First-principles data

Crystal; Space group; Theory; ħω_p (intraband, unscreened) [eV]; Lowest principal unscreened plasma frequency [eV]; Lowest plasmon energy [eV]; −Re(ε)/Im(ε) at a wavelength of 633 nm; Solar absorptance of an opaque sample [%]; Daylight transmittance of a 10 nm film [%]
GdPb₃; No. 221; r2SCAN; 6.11; 6.05; 13.06; 0.82; 26; 20